Simulation summary

compound & space group & system & theory & remark & result & experimental value \\
\hline
IrZn4 & Im-3m & - & r²SCAN & - & interband ε2 (3 eV) 12; interband ε2 (5 eV) 8.2 & - \\
Nb₅Ge₂Sb & I4/mcm, no. 140 & - & r²SCAN & - & mean Bader basin volume (Nb) 16.2 Å³; mean Bader basin volume (Ge) 17.8 Å³; mean Bader basin volume (Sb) 24.0 Å³ & - \\
Mn₂GeI₆ & P3̄1m, no. 162 & - & PBEsol+SOC & - & net magnetic moment 1.1 μB per atom & - \\
Mg₆ZrS₈ & Fm3̄m, no. 225 & at 300 kelvin & r²SCAN & - & median free path (heat carriers) 20 nm; median speed (heat carriers) 3.3 km/s; median lifetime (heat carriers) 5.2 ps & - \\
Au2AsP2 & C2/m & holes & r²SCAN with spin–orbit coupling & The undoped crystal's own electrons and holes change the coefficient by 10 μV/K or more up to 10²⁰ per cm³ at 300 K, up to 10²⁰ at 600 K and up to 10²⁰ at 900 K, and the second set's often at heavier doping and lower temperature too. Those values, of which some even have their sign reversed, hang on the overlap, and on giving electrons and holes the same relaxation time. r2SCAN can close a real gap. HSE06 gives these bands no gap & Seebeck coefficient at 600 K (doping 1e+18 per cm³) 1 μV/K; Seebeck coefficient at 600 K (doping 1e+19 per cm³) 9 μV/K; Seebeck coefficient at 600 K (doping 1e+20 per cm³) 69 μV/K; Seebeck coefficient at 600 K (doping 1e+21 per cm³) 48 μV/K & - \\
CaMg3 & P63/mmc & - & HSE06 & - & density of states within about 0.2 eV of the Fermi level 0.458 states/eV per atom & - \\
HgCdO2 & C2/m & In on Cd's site & r²SCAN with HSE06 band edges & The perfect crystal gains by a distortion that a defect or a carrier set off in another calculation, so it is probably unstable at 0 K, and these numbers are for the undistorted form & transition level above valence band (+1/0) 1.86 eV; transition level below conduction band (+1/0) 0.07 eV & - \\
SrLaAsSe & R3m, no. 160 & missing La atom, in the growth limit that most favours this defect & r²SCAN+rVV10 with HSE06 band edges & - & formation energy with Fermi level at valence band top (charge +3) 1.78 eV; formation energy with Fermi level at valence band top (charge +2) 1.92 eV; formation energy with Fermi level at valence band top (charge +1) 2.52 eV; formation energy with Fermi level at valence band top (charge -1) 4.57 eV; formation energy with Fermi level at valence band top (charge -2) 5.26 eV; formation energy with Fermi level at valence band top (charge -3) 5.94 eV & - \\
Sc₂CoAs₂ & P6₃/mmc, no. 194 & - & r²SCAN & - & plasma frequency 1.42 eV; rms Fermi velocity 2.75 ×10⁵ m/s; resistivity times mean free path 69.5 ×10⁻¹⁶ Ω m²; lowest plasma frequency 1.32 eV; highest plasma frequency 1.47 eV; resistivity times mean free path along best axis 65.6 ×10⁻¹⁶ Ω m² & - \\
ZnScInS4 & Imma & at 600 K & r²SCAN & - & lattice thermal conductivity 2.7 W/(m K); isotopically pure lattice thermal conductivity 2.7 W/(m K); lattice thermal conductivity in 100 nm grains 1.7 W/(m K); lattice thermal diffusivity 1.4 mm²/s; isochoric heat capacity 1.91 MJ/(m³ K); heat capacity weighted anharmonic linewidth percent of frequency 5.1 & - \\
La2ZrAu3Al4 & P-4m2 & - & r²SCAN & - & mean Bader charge (La) 1.51 e; mean Bader charge (Zr) 1.04 e; mean Bader charge (Au) -2.63 e; mean Bader charge (Al) 0.96 e & - \\
AgSnSbSe₃ & P3m1, no. 156 & - & HSE06 & - & theoretical least direct gap 0.29 eV & - \\
Fe₃Sn & P6₃/mmc, no. 194 & using the Fe₃Ga cell parameters & PBEsol+DMFT & - & largest lasting moment of a d shell in the paramagnet 1.205 μB; largest instantaneous moment of a d shell 2.018 μB; mass enhancement of the quasiparticles 3.118 & - \\
Ti2InB2 & Cmmm & - & r²SCAN & - & permittivity at 633 nm (ε1) 4.6; permittivity at 633 nm (ε2) 18 & - \\
C5H4CaN2O5 & P21/c & - & r²SCAN+rVV10 & - & mean Bader basin volume (Ca) 12.1 Å³; mean Bader basin volume (C) 6.8 Å³; mean Bader basin volume (O) 15.8 Å³; mean Bader basin volume (N) 13.1 Å³; mean Bader basin volume (H) 2.6 Å³ & - \\
C₂₆H₁₀F₂N₄S₂ & P1̄, no. 2 & - & r²SCAN+rVV10 & - & mean Bader charge (C) 0.18 e; mean Bader charge (H) 0.10 e; mean Bader charge (N) -1.22 e; mean Bader charge (S) 0.29 e; mean Bader charge (F) -0.68 e & - \\
KLaTe₂ & R3̄m, no. 166 & missing La atom & r²SCAN+rVV10 with HSE06 band edges & further charges may be stable & zero phonon line (electron capture at charge -2) 0.97 eV; relaxation energy (electron capture at charge -2) 0.35 eV; mean phonon energy (electron capture at charge -2) 15 meV; lower bound on the Huang Rhys factor (electron capture at charge -2) 24.0; classical barrier to nonradiative capture (electron capture at charge -2) 0.27 eV; emission peak if radiative (electron capture at charge -2) 0.62 eV & - \\
Sc₃MgIr₂ & P4/mmm, no. 123 & - & r²SCAN & - & nearest neighbours (Sc–Ir) 2.74 Å; nearest neighbours (Mg–Mg) 3.13 Å & - \\
Cs3CuAgI & P4/mmm & 1 + 1 superlattice & WC & doubtful: it includes the strain energy of another functional's geometry & formation energy -0.4 eV per atom & - \\
SmBr₃ & Cmcm, no. 63 & at 600 kelvin & r²SCAN+rVV10 & - & lattice thermal conductivity (a) 1.6 W/(m K); lattice thermal conductivity (b) 0.34 W/(m K); lattice thermal conductivity (c) 1.1 W/(m K) & - \\
CdH₂I₂ & I4/mcm, no. 140 & - & r²SCAN+rVV10 & - & energy above hull 23 meV/atom; cohesive energy 2.19 eV/atom; density 4.52 g/cm³; formation energy with spin-orbit coupling -0.397 eV/atom & - \\
Ruddlesden-Popper Ba2SnO4 & I4/mmm & -0.8% biaxial strain in the (001) plane & PBEsol & - & static dielectric constant 19 & - \\
C₆H₁₃ClN₂ & Cmc2₁, no. 36 & - & r²SCAN+rVV10 & - & bulk over shear modulus 2.11; longitudinal sound speed 4.00 km/s; transverse sound speed 2.15 km/s; mean sound speed 2.40 km/s; Debye temperature 358 K; minimum lattice thermal conductivity 1.2 W/(m K) & - \\
Ce₃CuSiS₇ & P6₃, no. 173 & - & r²SCAN & - & energy above hull 0.0 meV/atom; cohesive energy 5.26 eV/atom; density 4.61 g/cm³ & density 4.69 g/cm³ (hexagonal, single crystal, X-ray density from lattice parameters) \\